crystal; space group; functional; result
InAl2SbAs2; Cmc21, #36; r2SCAN+rVV10; cell volume (24 atoms) 630.2 Å³
La3Ag3Sb4; I-43d; r²SCAN; cell volume (Z = 4) 1072 Å³
YGaN2; P3121; SOGGA; cell volume (Z = 3) 161.7 Å³
MgCdZn; Imma, #74; WC; cell volume (12 atoms) 219.3 Å³
NbCo2; Immm; GGA-PBEsol; "cell volume 75.13 Å³; number of atoms in the cell 6"
ordered SnS0.5Te0.5; R-3m, #166; RPBE; "cell volume (hexagonal axes) 359.6 Å³; number of atoms in the cell 12; volume per atom 29.97 Å³"
C6H6BrCuNO4; P21/c, #14; r2SCAN+rVV10; "cell volume 825.4 Å³; number of atoms in the cell 76; volume per atom 10.86 Å³"
Ca3La6BC2Ga3; C2/m, #12; r²SCAN; "cell volume 814.6 Å³; number of formula units Z 2"